Computed values

Q: What does r²SCAN give for TlYI$_{4}$ [#2]?
A: The ΔE$_{f}$ is -1.35 eV atom⁻¹.

Q: What does r²SCAN give for Li$_{2}$CuP [#194]?
A: The ΔE$_{f}$ is -0.64 eV atom⁻¹.

Q: What does GGA-PBEsol give for L21 NbRu$_{2}$Al (remark: doubtful: it includes the strain energy of another functional's geometry)?
A: The ΔE$_{f}$ is -0.63 eV atom⁻¹.

Q: What does r2SCAN+rVV10 give for tungsten(III) fluoride (WF$_{3}$) [#193] (NM calculation)?
A: The ΔE$_{f}$ is -1.83 eV atom⁻¹.

Task: estimate the r²SCAN result for SrNi$_{3}$Pd$_{2}$Sb$_{3}$ [#63].
Answer: ΔE$_{f}$ -0.46 eV atom⁻¹

Task: estimate the r²SCAN result for KSc$_{2}$SbSe$_{2}$ [#164].
Answer: ΔE$_{f}$ -1.61 eV atom⁻¹

Task: estimate the r²SCAN result for La$_{3}$Ni$_{4}$As$_{4}$O$_{2}$ [#139].
Answer: ΔE$_{f}$ -1.60 eV atom⁻¹

Q: What does GGA-PBE give for Na$_{2}$LiBN$_{2}$ [#136]?
A: The ΔE$_{f}$ is -0.54 eV atom⁻¹.

Q: What does r2SCAN+U give for RbVTcO$_{5}$ [#15]?
A: The ΔE$_{f}$ is -2.08 eV atom⁻¹.

Q: What does r²SCAN give for K4MgTe3O12 [R-3m]?
A: The ΔE$_{f}$ is -1.59 eV atom⁻¹.

Q: What does r2SCAN+rVV10 give for Y(OH)F$_{2}$·H$_{2}$O [#14]?
A: The ΔE$_{f}$ is -2.52 eV atom⁻¹.

Task: estimate the r²SCAN result for Na$_{2}$FeOsO$_{6}$ [#14].
Answer: ΔE$_{f}$ -1.52 eV atom⁻¹